First-principles data

With DFT-r2SCAN, we obtain for Sm2O2Se in P-3m1 (remark: 4f moments left out) a net magnetization of 0.00 μ_B/atom.

When PbO (phase not stated) is measured, the density is 9.3 g/cm³ and the cohesive energy is 661.5 kJ/mol (298.15 K, atomisation enthalpy at 298 K). With r²SCAN+rVV10, we obtain for PbO in Pmn21 a density of 9.86 g/cm3 and an E_coh of 4.21 eV atom⁻¹.

Calculations on CsSrSF in P4/nmm with DFT-r2SCAN yield a density of 4.12 g/cm3 and an E_coh of 4.20 eV atom⁻¹.

Calculations on K2Cu3F11 in No. 71 with DFT-r2SCAN yield an energy above the lowest-energy combination of other phases of 7 meV/atom.